DFT results

RbBrF2 (#166) / r²SCAN / mean electron mass 1.20 electron masses
C14H16FN5O3 (#2) / r2SCAN+rVV10 / nearest neighbours (H–N) 1.01 Å / nearest neighbours (C–H) 1.08 Å / nearest neighbours (C–O) 1.25 Å / nearest neighbours (C–N) 1.34 Å / nearest neighbours (C–C) 1.36 Å / nearest neighbours (C–F) 1.36 Å
ordered In0.75Al0.25Sb (#121), valence-band holes / HSE06 with spin–orbit coupling / highest power factor over relaxation time (300 K) 4.6 ×10¹⁰ W/(m K² s) / highest power factor over relaxation time (600 K) 14 ×10¹⁰ W/(m K² s) / highest power factor over relaxation time (900 K) 29 ×10¹⁰ W/(m K² s)
La3MnAlS7 (P63) / r²SCAN / rms displacement along one axis at 0 K (La) 0.038 Å / rms displacement along one axis at 0 K (Mn) 0.050 Å / rms displacement along one axis at 0 K (Al) 0.051 Å / rms displacement along one axis at 0 K (S) 0.053 Å
C13H11Cl2NO4 (P-1) / r2SCAN+rVV10 shifted to the HSE06 gap / refractive index at long wavelengths 1.84 / electronic permittivity 3.40 / refractive index at 589 nm 1.97 / birefringence at long wavelengths 0.489 / birefringence at 589 nm 0.665 / onset of direct absorption at 1 per μm 2.38 eV
Pb(OH)Br (Pnma) / r²SCAN / strongest infrared line 592 cm-1 / strongest infrared line's intensity 370 km/mol / total infrared intensity 1576 km/mol / highest polar longitudinal frequency 3739 cm-1
GeSn2Te2Se (#5) / HSE / theoretical band gap 0.33 eV
Cs3NaNp2Te6 (#12) / r2SCAN+rVV10 / electrons per atom (filled shells, Cs 5p) 6.0 / band centre from the valence band top (filled shells, Cs 5p) -8.35 eV / electrons per atom (filled shells, Np 6d) 2.3 / electrons per atom (filled shells, Np 5f) 4.0 / band centre from the valence band top (filled shells, Np 5f) -0.75 eV / electrons per atom (filled shells, Te 5s) 1.7
Cu3Si (#59), (010) face, terminated by a half-occupied layer of Cu over CuSi / r²SCAN / surface energy 1.51 J/m²
film of TiAl3-type NbGa3(101) on hexagonal Co(0001) / r2SCAN+rVV10 / work of separation 3.49 J/m² / shortest distance across 2.27 Å / contact potential -0.472 eV
TaPtAl (#216) / r²SCAN / energy above hull 26 meV/atom / cohesive energy 6.52 eV/atom / density 12.18 g/cm³ / formation energy with spin-orbit coupling -0.798 eV/atom
NbSeI3 (#15) / r2SCAN+rVV10 / energy above hull 2 meV/atom / cohesive energy 3.40 eV/atom / density 5.43 g/cm³ / formation energy with spin-orbit coupling -0.625 eV/atom
MgZn2Se2Te (#8) / r²SCAN / theoretical smallest direct gap 1.996 eV
Hf2ZrIrCu2Al3 (#38) / r²SCAN / reflectance (450 nm) 48 % / reflectance (550 nm) 51 % / reflectance (633 nm) 52 % / reflectance (650 nm) 51 %
(NH4)2VOF4·H2O (#14) / r2SCAN+U+rVV10 / electrons per atom (filled shells, N 2p) 4.2 / band centre from the valence band top (filled shells, N 2p) -8.33 eV / electrons per atom (filled shells, H 1s) 0.4 / band centre from the valence band top (filled shells, H 1s) -8.48 eV / electrons per atom (filled shells, V 3d) 2.9 / band centre from the valence band top (filled shells, V 3d) -3.29 eV
AgAuCuZn (Pmmm) / rMS-RPBEl / volume 14.9 Å³ per atom
RhSeF (#156), for T = 300 K / r2SCAN+rVV10 / cubic forces at classical thermal displacements percent of harmonic 15 / four phonon percent of heat carrying phonons scattering 5 / tunnelling percent of conductivity 0.00
P4ON6 (#58), C-for-O substitution / r2SCAN with HSE06 band edges / unpaired electrons (charge +1) 1 / unpaired electrons (charge 0) 2 / unpaired electrons (charge -1) 1 / unpaired electrons (charge -2) 0.00
HfPd5Sn (#123) / r²SCAN / theoretical band gap 0.00 eV
BaLu2O4 (#62), vacancy on the O sublattice, 4c (0.07, 0.25, 0.57) / r2SCAN with HSE06 band edges (remark: further charges may be stable) / unpaired electrons (charge +2) 0.00 / unpaired electrons (charge +1) 1 / unpaired electrons (charge 0) 0.00
MnCoIrSn (#47) / MACE-MPA-0 (machine-learned potential) / energy of formation -0.09 eV per atom
Ba3Sc2O5Br2 (#139) / r2SCAN+rVV10 / bulk over shear modulus 1.62 / longitudinal sound speed 4.75 km/s / transverse sound speed 2.76 km/s / mean sound speed 3.06 km/s / Debye temperature 343 K / minimum lattice thermal conductivity 0.81 W/(m K)
Y6NpO12 (#148) / r2SCAN shifted to the HSE06 gap / refractive index at 589 nm (across c) 2.03 / refractive index at 589 nm (along c) 1.97
MgPtCuZn (I-4m2) / r²SCAN / interband ε2 (0.5 eV) 50 / interband ε2 (0.75 eV) 39 / interband ε2 (1 eV) 40 / interband ε2 (1.25 eV) 20 / interband ε2 (1.5 eV) 14 / interband ε2 (2 eV) 8.1
Mg5In4 (I4/mmm) / r²SCAN / electrons per atom (filled shells, In 5s) 1.5 / band centre from the Fermi level (filled shells, In 5s) -5.27 eV / electrons per atom (filled shells, In 5p) 2.7 / band centre from the Fermi level (filled shells, In 5p) -3.07 eV
La2NiPt4Sb3 (#115) / r²SCAN / site moments (Ni) 0.79 μB
rhombohedral CrGeTe3(0001) with a trigonal ZrSe2(0001) overlayer / r2SCAN+rVV10 with HSE06 band edges / valence offset (film less substrate) -0.892 eV
YPd6Au2 (#136) / r²SCAN / mean interband ε2 from 800 to 2500 nm 32
Pt3GaB (#11) / r²SCAN / plasma frequency 4.60 eV / rms Fermi velocity 7.06 ×10⁵ m/s / resistivity times mean free path 17.5 ×10⁻¹⁶ Ω m² / lowest plasma frequency 3.36 eV / highest plasma frequency 5.12 eV / resistivity times mean free path along best axis 14.3 ×10⁻¹⁶ Ω m²
Ba3TeS2 (#164), (10-11) face, terminated by a half-occupied layer of Te over Ba, from the bulk band edges / HSE / surface electron affinity 2.52 eV
Bi2(SO4)3 (#148) / r2SCAN with independent particles and HSE06's gap, where absorption reaches 1 per μm (remark: by direct transitions alone, 0.07 eV above the indirect gap) / photon energy at which absorption reaches 1 per μm 6.05 eV
BaAuIn (#187) / r²SCAN / states at Fermi level with spin-orbit coupling 0.61 per eV per atom